r2SCAN predicts that ordered Hg₀.₇₅Zn₀.₂₅Te (P4̄m2) has a cell volume V of 268.5 Å³ and a number of atoms in the cell of 8. PBEsol gives GdKPo₂ (P6₃/mmc) a unit cell volume (8 atoms) of 299.6 Å³ and a volume per atom of 37.45 Å³. r2SCAN predicts that Sn2Te3 (R-3m) has a volume of the unit cell (hexagonal axes, Z = 3) of 490.5 Å³. optB88-vdW predicts that MgSiAsP (I2₁2₁2₁) has a unit cell volume (Z = 4) of 359.7 Å³.